First-principles data

- Ti4GeSi in I422, No. 97: PET-OMat-S (machine-learned potential) lowest optical phonon at the zone centre (negative if imaginary) 134.0 cm⁻¹
- Mg3LaZr2 in P4/mmm, No. 123: mBEEF (remark: doubtful) density of states within about 0.2 eV of the Fermi level 1.035 states/eV per atom
- Ga10N8AsP in C222, No. 21: PET-MAD-S 1.6 (machine-learned potential) (remark: without LO-TO splitting) highest zone-center phonon 676 cm-1
- (NH4)4(HTeOF3)(HTeSO5F3)(SO4) in P1, No. 1: r2SCAN+rVV10 gap slope with pressure 92.2 meV/GPa, computed gap slope with log volume -2.28 eV, computed least direct gap slope with log volume -2.35 eV, hydrostatic bulk modulus 24.7 GPa
- Sb2AsSe2 in C2/m, No. 12: r2SCAN+rVV10 formation energy -0.20 eV/atom
- tetragonal AgTcO4(001)/rhombohedral Sb2Te3(0001) interface: r2SCAN+rVV10 work of separation 0.333 J/m², shortest distance across 3.06 Å, interface dipole 0.893 eV
- Pd2HfSb in P4/mmm: r2SCAN permittivity at 633 nm (ε1) 6.4, permittivity at 633 nm (ε2) 28
- BiSiTe3 in R-3: r2SCAN+rVV10 shifted to the HSE06 gap computed onset above band gap 0.33 eV, onset of direct absorption at 10 per μm 1.93 eV, direct absorption at 589 nm 17 per μm, efficiency of an ideal solar cell 0.5 μm thick by direct absorption 25.5 %
- Zr8N5(001) in P-4m2, No. 115, outermost layer Zr, subsurface N: r2SCAN work function 3.08 eV
- La2HfCo in Pnma, No. 62: r2SCAN unscreened plasma energy of free electrons 1.97 eV, least unscreened plasma energy over polarisations 1.81 eV, lowest plasmon 11.20 eV, plasmonic quality −ε1/ε2 at 633 nm 0.26, sunlight absorbed by an opaque piece 36 %, daylight through a 10 nm film 19 %
- alpha-quartz GeO2 in P3121, Al on Ge's site next to Y on Ge's site: HSE06 (remark: Al_Ge–Y_Ge can rearrange into a lower defect; the host may rearrange around Al_Ge–Y_Ge(+2)) transition level above valence band (+2/0) 0.23 eV, transition level below conduction band (+2/0) 5.24 eV
- Sr2ZnPN in P21/m, No. 11: r2SCAN + SOC undoped conductivity over relaxation time (best conducting, 600 K) 0.00024 ×10¹⁸ per Ω m s, undoped conductivity over relaxation time (best conducting, 900 K) 0.020 ×10¹⁸ per Ω m s, undoped conductivity over relaxation time (second, 600 K) 6e-05 ×10¹⁸ per Ω m s, undoped conductivity over relaxation time (second, 900 K) 0.0046 ×10¹⁸ per Ω m s, undoped conductivity over relaxation time (third, 600 K) 3.1e-05 ×10¹⁸ per Ω m s, undoped conductivity over relaxation time (third, 900 K) 0.0024 ×10¹⁸ per Ω m s